Computed values

| formula | space group | theory | remark | net moment per formula unit [μB] |
|---|---|---|---|---|
| CsKAs2O6 | C2 | r2SCAN | - | 0.00 |
| CoGe2I6 | No. 12 | r2SCAN+rVV10 | another spin order may be lower | 3.00 |
| MoVSSe3 | No. 156 | PBEsol | another spin order may be lower | 0.86 |
| In2Se3 (indium(III) selenide) | No. 160 | rev-vdW-DF2 | - | 0.00 |
| BaRhPO6 | P312 | LDA+SOC | - | 0.01 |
| AgBS3 | No. 9 | r2SCAN | - | 0.00 |
| MgB2C2 | No. 64 | r2SCAN | - | 0.00 |
| epsilon-thulium(III) sulfide | - | PBE | 4f moments left out | 0.00 |
| Mg15TaSi16O48 | Cm | r2SCAN | - | 3.00 |
| Heusler AlVMn2 | No. 225 | vdW-DF-cx | - | 1.99 |
| Hf5C4S | P63/mmc | PBE | - | 0.00 |
| Ba2Nb5O9 | P4/mmm | r2SCAN+rVV10 | - | 0.00 |